Compound; Space group; Case; Method; Remark; Result
Ba3 Cd3 Pd1; C2/m; (001) surface plane; r²SCAN; -; specific surface energy 0.49 J m-2
Hg2CdTe2S; Cmc21; -; r2SCAN+rVV10; -; volume per atom 31.2 A^3/atom
Ni1 O2 Zn1; R3̄m; neutral missing O atom; r2SCAN+U; -; total magnetic moment difference (cell with one vacancy minus perfect cell) 0.00 μB
Yb4Ge3O9F6; Cmcm; -; r²SCAN; -; a-axis hole mass mh,a 38 m_e
Ag1 Au1 In2 Pd1; P3m1; -; r²SCAN; -; volume per atom 20.2 A^3/atom
ordered Al₀.₅In₀.₅S; R3̄m; -; PBEsol; -; "density of states N(E) averaged over approximately EF ± 0.2 eV 0.096 states/eV per atom; VRH shear modulus G 25.65 GPa; aggregate Young's modulus Y (VRH) 67.79 GPa; elastic tensor component C11 118.5 GPa; elastic tensor component C12 36.93 GPa; elastic tensor component C13 34.28 GPa"
ErNiAl4; Cmcm; -; r²SCAN; -; "11 component of the elastic stiffness tensor in Voigt notation 193 GPa; 12 component of the elastic stiffness tensor in Voigt notation 46.3 GPa; 13 component of the elastic stiffness tensor in Voigt notation 81.1 GPa; 22 component of the elastic stiffness tensor in Voigt notation 209 GPa; 23 component of the elastic stiffness tensor in Voigt notation 61.8 GPa; 33 component of the elastic stiffness tensor in Voigt notation 152 GPa"
Co1 Ge2 Mg1 O6; P1̄; -; r2SCAN+U; -; "phonon cut-off frequency ν_max 891 1/cm; highest long-wavelength LO phonon frequency ωLO 880 1/cm; arithmetic mean of the phonon frequencies 401 1/cm; Debye temperature from the mean phonon frequency 769 K; largest gap in the phonon spectrum 74 1/cm; zero-point energy 74.6 meV atom⁻¹"
As1 Ga1; -; complex formed by In replacing Ga and a Ga antisite on the As site; r²SCAN; -; minimum energy found with respect to the nearest pair for charge -2 and defect–defect distance 4.7 Å -0.16 eV
La3Mg2Zn; P4/mmm; -; r²SCAN; -; ρλ figure of merit along the worst transport axis 23.5 ×10⁻¹⁶ Ω m²
Mo2 Ni1 Rh1; Pmmn; under biaxial strain of +0.75% in the (001) plane; MACE-MPA-0 (machine-learned potential); -; volume per atom 14.2 A^3/atom
Cr1 Ge4 Ni15; P4/mmm; -; r²SCAN; -; "Cr-3d N(EF) per eV per Cr atom 0.94; Ni-3d N(EF) per eV per Ni atom 0.66; Ge-4s N(EF) per eV per Ge atom 0.014; Ge-4p N(EF) per eV per Ge atom 0.090"
Nb11 Ta1; Immm; -; HSE06; doubtful: it includes the strain energy of another functional's geometry; heat of formation 0.00 eV per atom
Ba2Pd4BiAs3; P-4m2; -; r²SCAN; -; "plasma energy ħω_p 3.51 eV; r.m.s. Fermi speed 4.38 ×10⁵ m/s; ρ0 × λ 19.7 ×10⁻¹⁶ Ω m²; lowest Drude plasma frequency 1.70 eV; Drude plasma energy (maximum over directions) 4.13 eV; electrical resistivity times electron mean free path (ρ·λ) for transport along the best axis 14.5 ×10⁻¹⁶ Ω m²"
Mo1 O6 Sr2 V1; P2/m; -; r2SCAN+U; -; "energy above the ground-state hull 18 meV atom⁻¹; density 5.68 g/cm^3"
Cu1 Ni1 Ru1 Ta1; Pmmm; under biaxial strain of -0.8% in the (001) plane; PET-OMat-S (machine-learned potential); -; lowest optical phonon frequency at Γ (imaginary shown as negative) 137.2 1/cm
Ni5 Pt4; C2/m; (001) surface plane, slab: large; RPBE; -; DFT-RPBE adsorption energy E_ads of O 1.57 eV
ordered BeTe₀.₇₅Se₀.₂₅; P4̄m2; Sb replacing Te, Wyck. 1a, frac. coords. 0 0 0, most defect-favoring growth limit; r2SCAN with HSE06 band edges; -; ΔHf (EF = E_VBM + Eg/2) 0.54 eV
SrCoGe2; R-3m; -; PBEsol+DMFT; -; "highest long-lived on-site d-electron moment in the paramagnetic (PM) phase 0.340 μB; largest instantaneous d-electron local moment 1.385 μB"
Au3 Li1 Y4; P4/mmm; -; PBEsol; -; bulk modulus 65 GPa
Sn1 Te3 Y4; I4/mmm; 119Sn nuclear gamma resonance (NGR) spectrum; r2SCAN+rVV10; -; "Sn isomer shift relative to CaSnO₃ or SnO₂ 1.82 mm/s; Mössbauer quadrupole splitting of tin 0.35 mm/s; tin electric field gradient (Vzz) -4.23 ×10²¹ V/m²; (Vxx − Vyy)/Vzz at the Sn site 0.00"
Lu3 O6 Y1; Ia3̄; -; r²SCAN; -; "density 8.34 g/cm^3; signed distance to the hull of all other phases (positive above) 1 meV atom⁻¹; cohesive energy Ec 7.28 eV per atom"
C10H28Cl4P4Si; P-1; -; r2SCAN+rVV10 shifted to the HSE06 gap; -; "n∞ 1.73; high-frequency relative permittivity 3.00; index of refraction at 589 nm 1.76; long-wavelength Δn 0.042; birefringence at 589 nm 0.047; νd 38"
CoIrAl₉; P2₁/c; random substitutional alloy; r²SCAN; -; "mean separation between nearest-neighbor cobalt and aluminum atoms 2.45 Å; mean separation between nearest-neighbor iridium and aluminum atoms 2.54 Å"
ordered CaTe₀.₂Se₀.₈; I4/m; -; r2SCAN+rVV10 and r2SCAN; -; "Fröhlich coupling constant α for holes 1.58; hole polaron binding energy 50 meV; h⁺ polaron eff. mass 0.83 m_e; averaged LO-phonon energy ELO 31 meV"
C₂₀H₁₂FeN₈Pd; P1̄; (1̄11) surface plane, H-terminated, with H (out of CH), half a plane of N, half a plane of C, C, half a plane of N, C (out of CH), CH₂ and C beneath, from the bulk band edges; r2SCAN+rVV10; -; surface EA 3.31 eV
As4 Hg1 In4 S1; R3m; -; MACE-MPA-0 (machine-learned potential); -; volume per atom 29.4 A^3/atom
Cr1 Ni1 Pt6; P4/mmm; -; r²SCAN; -; "plasma energy ħω_p 5.64 eV; r.m.s. Fermi speed 3.62 ×10⁵ m/s; ρ0 × λ 6.05 ×10⁻¹⁶ Ω m²; lowest Drude plasma frequency 5.56 eV; Drude plasma energy (maximum over directions) 5.68 eV; electrical resistivity times electron mean free path (ρ·λ) for transport along the best axis 6.00 ×10⁻¹⁶ Ω m²"
Ba1 N8 O1 Si6; Imm2; N antisite on the Si site, 8e site at (0.2, 0.34, 0.97), most favorable growth conditions for the defect; r2SCAN with HSE06 band edges; further charges may be stable; "charge-state +1 formation energy (EF at the VB maximum) 7.58 eV; charge-state 0 formation energy (EF at the VB maximum) 8.52 eV; charge-state -1 formation energy (EF at the VB maximum) 10.19 eV; charge-state -2 formation energy (EF at the VB maximum) 13.15 eV; charge-state -3 formation energy (EF at the VB maximum) 17.19 eV"
Ac2 Mn1 Ni1 O6; C2/m; -; r2SCAN+U; -; volume per atom 12.2 A^3/atom
TiNi2; Fd-3m; +0.8% uniaxial strain along [001]; HSE06; without LO-TO splitting; highest-frequency Γ mode without LO–TO splitting 416 1/cm
ordered MnGe₀.₅Si₀.₅; P2₁; (021) surface plane; r²SCAN; -; specific surface energy 1.37 J m-2